Computed values

* Zr₂InC MAX phase: r2SCAN unit cell volume 147.2 Å³, number of formula units Z 2
* Ca2FeO3 (space group P-3m1): ωB97X unit cell volume (Z = 1) 76.05 Å³, volume per atom 12.68 Å³
* CaOs₂Al₃ (space group P4/mmm, No. 123): LDA unit cell volume 96.16 Å³, number of atoms in the cell 6
* Ca₄Ir₂TiPtN₄ (space group Fmmm, No. 69): PBEsol unit cell volume 763.2 Å³, number of atoms in the cell 48
* Ir₇Pb (space group Fm-3m, No. 225): r2SCAN unit cell volume 486.3 Å³, number of formula units Z 4, volume per atom 15.20 Å³
* TaTe4 (space group P4/mcc): optB88-vdW unit cell volume (Z = 2) 309.4 Å³
* Cs3RbTlBr5 (space group P1): r2SCAN unit cell volume (Z = 1) 451.5 Å³
* La₆Sn₂ON (space group Fm-3m, No. 225): BLYP unit cell volume (Z = 4) 1124 Å³
* TiPt₄Al₃ (space group P4/mmm, No. 123): PET-OMat-S (machine-learned potential) unit cell volume (Z = 1) 120.9 Å³
* ZnSiGeO₅ (space group C2/c, No. 15): PBEsol unit cell volume 334.5 Å³, number of formula units Z 4
* In₂S₂Te (space group Immm, No. 71): r2SCAN unit cell volume (Z = 2) 273.9 Å³
* AlP (space group C2/m): PBEsol unit cell volume 168.2 Å³, number of atoms in the cell 8
* Nowotny–Juza LiZnAs: LDA unit cell volume (Z = 4) 195.7 Å³
* K₅Ti₃O₈ (space group P-1, No. 2): r2SCAN+rVV10 unit cell volume (Z = 1) 335.8 Å³
* AuAlTe₂ (space group P-3m1, No. 164): r2SCAN unit cell volume 98.18 Å³, number of atoms in the cell 4
* TaP₄ (space group P4/mmm, No. 123): MACE-MPA-0 (machine-learned potential) unit cell volume 83.81 Å³, number of formula units Z 1
* Pb₃ZrSn₂O₉ (space group Amm2, No. 38): MACE-MPA-0 (machine-learned potential) unit cell volume 440.3 Å³, number of formula units Z 2, volume per atom 14.68 Å³
* AlB2-type CaSi2 (space group P6/mmm): r2SCAN+SOC unit cell volume 60.95 Å³, number of atoms in the cell 3
* V₄NiPd₂ (space group Cmmm, No. 65): PBEsol unit cell volume 186.0 Å³, number of formula units Z 2
* Rh5Cu (space group P4/mmm): HSE06 unit cell volume 79.83 Å³, number of formula units Z 1
* SrPdRuGe2 (space group I-4m2): HSE06 unit cell volume (Z = 2) 192.1 Å³
* Zn₃HgS₂Se₂ (space group R3m, No. 160): r2SCAN unit cell volume (hexagonal axes) 545.3 Å³, number of atoms in the cell 24
* AgCuCl₂ (space group R-3m, No. 166): PET-OMat-S (machine-learned potential) unit cell volume (hexagonal axes, 12 atoms) 229.5 Å³, volume per atom 19.13 Å³
* Ru₂Pt₂NiAl₅ (space group P4/mmm, No. 123): MACE-MPA-0 (machine-learned potential) unit cell volume 135.9 Å³, number of formula units Z 1, volume per atom 13.59 Å³
* Si₃GePd₂ (space group F222, No. 22): PBE unit cell volume 376.7 Å³, number of formula units Z 4
* CoPaTe₂ (space group P1, No. 1): r2SCAN+rVV10 unit cell volume 104.6 Å³, number of atoms in the cell 4
* Y2AuGe (space group Amm2): HSE06 unit cell volume 190.6 Å³, number of atoms in the cell 8
* W₃MoSe₁₂ (space group P4/mmm, No. 123): PBEsol unit cell volume 467.2 Å³, number of atoms in the cell 16
* wurtzite HgS (space group P63mc): vdW-DF-C09 unit cell volume (4 atoms) 103.5 Å³
* Bi₂Po₃ (space group R-3m, No. 166): r2SCAN+rVV10 unit cell volume (hexagonal axes, 15 atoms) 552.0 Å³
* Pt₂FeGa (space group P4/mmm, No. 123): r2SCAN unit cell volume 57.16 Å³, number of formula units Z 1
* 2H-Au: optB88-vdW unit cell volume (2 atoms) 37.04 Å³, volume per atom 18.52 Å³